First-principles data

Q: What does PBEsol give for GST225 (Cm, no. 8)?
A: The unit cell volume is 539.7 Å³, the number of atoms in the cell is 18 and the volume per atom is 29.98 Å³.

Q: What does SOGGA11 give for Ga5N4P (R3m, no. 160)?
A: The unit cell volume (hexagonal axes, 30 atoms) is 387.4 Å³ and the volume per atom is 12.91 Å³.

Q: What does r2SCAN give for Sr4PtPd (P-1)?
A: The unit cell volume (Z = 1) is 237.2 Å³ and the volume per atom is 39.53 Å³.

Task: estimate the HSE06 result for L12 Pd3Sn.
Answer: unit cell volume 63.86 Å³ and number of atoms in the cell 4

Task: estimate the AM05 result for Li3Ti3Ir3SnSi2 (Imm2, no. 44).
Answer: unit cell volume (24 atoms) 329.2 Å³ and volume per atom 13.72 Å³

Q: What does r2SCAN give for AlCr2O5 (Cmcm)?
A: The unit cell volume (Z = 4) is 329.3 Å³.

Q: What does HSE06 give for ScHfIr2 (Immm, no. 71)?
A: The unit cell volume is 135.7 Å³ and the number of atoms in the cell is 8.

Q: What does r2SCAN+D3 give for Ba3C (P63/mcm, no. 193)?
A: The unit cell volume (Z = 2) is 374.1 Å³ and the volume per atom is 46.76 Å³.

Task: estimate the PBEsol result for NaSn2As2 (R-3m, no. 166).
Answer: unit cell volume (hexagonal axes, Z = 3) 381.9 Å³

Q: What does PBEsol give for HfZr2TiO8 (C222, no. 21)?
A: The unit cell volume is 321.1 Å³, the number of atoms in the cell is 24 and the volume per atom is 13.38 Å³.

Task: estimate the r2SCAN result for Sr2FeTiO6 (I4/m, no. 87).
Answer: unit cell volume (20 atoms) 233.4 Å³ and volume per atom 11.67 Å³

Q: What does r2SCAN give for PtCu3Al4 (Im-3m)?
A: The unit cell volume (Z = 2) is 213.1 Å³.

Q: What does PET-OMAD-S (machine-learned potential) give for Ta3W3Al2 (R32, no. 155)?
A: The unit cell volume (hexagonal axes) is 386.0 Å³ and the number of formula units Z is 3.

Task: estimate the PBEsol result for BaAlZn2 (Fm-3m, no. 225).
Answer: unit cell volume (16 atoms) 358.6 Å³

Q: What does r2SCAN give for langbeinite-type K2Mg2Be3F12?
A: The unit cell volume (76 atoms) is 956.8 Å³ and the volume per atom is 12.59 Å³.

Q: What does SevenNet-l3i5 (machine-learned potential) give for InGaPSb (P3m1, no. 156)?
A: The unit cell volume is 113.4 Å³, the number of atoms in the cell is 4 and the volume per atom is 28.36 Å³.

Q: What does r2SCAN give for Ca2Ni9Zn8 (R-3m, no. 166)?
A: The unit cell volume (hexagonal axes) is 775.8 Å³, the number of formula units Z is 3 and the volume per atom is 13.61 Å³.

Q: What does HSE06 give for Ba2HfO4 (I4/mmm)?
A: The unit cell volume is 233.3 Å³ and the number of formula units Z is 2.

Q: What does optB86b-vdW give for V2Ag2C (R-3m)?
A: The unit cell volume (hexagonal axes) is 201.3 Å³ and the number of atoms in the cell is 15.

Q: What does r2SCAN give for CaCdMn2Bi4 (Pmm2, no. 25)?
A: The unit cell volume is 222.4 Å³ and the number of formula units Z is 1.

Q: What does r2SCAN give for HfZr3NbN5 (Imm2)?
A: The unit cell volume (Z = 2) is 233.6 Å³.

Q: What does PBEsol give for Ca4MnFeN4 (Cm, no. 8) (remark: not the ground state)?
A: The unit cell volume is 296.0 Å³ and the number of atoms in the cell is 20.

Q: What does r2SCAN give for Nb2PtAl3 (P63/mmc)?
A: The unit cell volume (Z = 2) is 187.1 Å³.

Task: estimate the SCAN+rVV10 result for ZrZn2Ge (P4/mmm).
Answer: unit cell volume (4 atoms) 63.86 Å³